| Crystal | Space group | Method | Log moment slope with log volume | Hydrostatic bulk modulus [GPa] |
|---|---|---|---|---|
| NbSe₄V | No. 187 | r²SCAN+rVV10 | 0.82 | 34.9 |
| Al₂SnTi₅ | No. 139 | r2SCAN | 9.70 | 115 |
| TaFe4Zn | F-43m | r2SCAN | 1.41 | 171 |
| GaZr₂ | No. 189 | r2SCAN | 3.07 | 110 |
| CoFeSi₂ | No. 4 | r2SCAN | 1.17 | 233 |
| CEuRh₃ | No. 221 | r2SCAN | 0.07 | 192 |
| Y6C2N | C2/m | r²SCAN+rVV10 | 1.74 | 70.0 |
| MoRu₃Y₂ | No. 166 | r2SCAN | 3.99 | 164 |
| InSbTi₆ | No. 200 | r2SCAN | 0.42 | 114 |
| CoGe₂Zr | No. 129 | r2SCAN | 7.08 | 117 |
| In₃LaY | No. 63 | r2SCAN | -1.24 | 51.6 |
| La4CuZn | P4/mmm | r2SCAN | 0.62 | 36.7 |
| MgMn₄Ti₅ | No. 123 | r2SCAN | 5.30 | 89.3 |
| Ag₃Hf₂Rh | No. 99 | r2SCAN | 0.52 | 144 |
| Mg₃Sc₂Zr | No. 123 | r2SCAN | 0.98 | 58.3 |
| MnRhRuZr | No. 216 | r2SCAN | 0.37 | 183 |